DFT results

PSe (space group C2/m, monoclinic)
functional: r²SCAN+rVV10
hull distance: 54 meV per atom
cohesive energy Ec: 3.15 eV per atom
crystal density: 3.64 g cm⁻³

Sr5P3O12Br (space group P63/m, hexagonal)
functional: r²SCAN
basal-plane hole effective mass: 6.3 mₑ
hole effective mass along the c axis: 3.6 mₑ

CuGaI4 (space group I-4)
functional: r²SCAN + spin-orbit coupling
undoped thermopower S at 900 K with relaxation time inversely proportional to the DOS: -352 uV/K

CaZn7O12 (space group Im-3)
functional: WC
mean density of states in a window of roughly ±0.4 eV centred on EF: 0.797 states/eV per atom

intermetallic MgHfZrIn (space group P4/nmm, tetragonal)
functional: r²SCAN
magnesium electric field gradient (Vzz): -0.09 ×10²¹ V/m²
(Vxx − Vyy)/Vzz at the Mg site: 0.00
Mg quadrupolar coupling magnitude: 0.419 MHz
highest zero-field quadrupole resonance frequency of the Mg nuclei: 0.126 MHz
hafnium electric field gradient (Vzz): 4.59 ×10²¹ V/m²
(Vxx − Vyy)/Vzz at the Hf site: 0.00

intermetallic Ti2AuZn3 (space group Fmmm, orthorhombic)
functional: r²SCAN
net magnetic moment μ: 0.00 μ_B/atom

LaZn2Ge2 (space group I4/mmm)
functional: r²SCAN
shear modulus: 27.0 GPa
elastic modulus: 72.7 GPa
Poisson's ratio: 0.35
crystal density: 6.94 g cm⁻³
bulk modulus: 78.7 GPa
universal anisotropy index (5G_V/GR + KV/KR − 6): 1.6

AsS2 (space group C2)
functional: r²SCAN+rVV10 and r²SCAN
average energy of the polar longitudinal-optic modes: 30 meV